At the r²SCAN level, Sr3CaCl4F4 (P4mm) shows an energy above the convex hull of 8 meV/atom, an atomisation energy per atom of 4.93 eV/atom and a calculated density of 3.77 g cm⁻³. According to r2SCAN+rVV10, CsNaTe₃Zr (Cmcm, orthorhombic) has an energy above the convex hull of 52 meV/atom, an atomisation energy per atom of 3.71 eV/atom, a calculated density of 4.36 g cm⁻³ and a ΔHf (incl. SOC) of -1.142 eV/atom. According to r2SCAN+U+rVV10, Bi₂CoO₇S (Pbcm, orthorhombic) has an energy above the convex hull of 2 meV/atom, a calculated density of 6.90 g cm⁻³ and a ΔHf (incl. SOC) of -1.436 eV/atom. At the r2SCAN+rVV10 level, C₁₃H₁₂F₃N₅ (P1̄, triclinic) shows an energy above the convex hull of 320 meV/atom, an atomisation energy per atom of 4.90 eV/atom and a calculated density of 1.56 g cm⁻³.